r2SCAN gives Au₅ZnIn (Cmcm, #63) a small-sphere absorption in water over the 400–700 nm range of 18 μm²/μm³ and a small-sphere absorption in water over the 700–1350 nm range of 3.2 μm²/μm³.
r2SCAN+rVV10 predicts that Th2RuSe (R-3m) has an EFG tensor eigenvalue Vzz for Th of -11.9 ×10²¹ V/m², a quadrupole asymmetry parameter for thorium of 0.00, an unsigned quadrupole coupling constant (QCC) of Th of 892 MHz, a frequency of the uppermost Th NQR line of 268 MHz, an EFG tensor eigenvalue Vzz for Ru of -7.32 ×10²¹ V/m² and a quadrupole asymmetry parameter for ruthenium of 0.00.
HSE06 with spin-orbit coupling where it matters, at 300 K gives TlNdS₂ (R3̄m, #166) (carriers: electrons) (remark: without spin-orbit coupling) an electron density-of-states effective mass (HSE06) of 2.68 m_0.
HSE06 gives Bi₄Co₆O₁₉ (R3, #146) a calculated spin-resolved band gap (one channel) of 2.51 eV.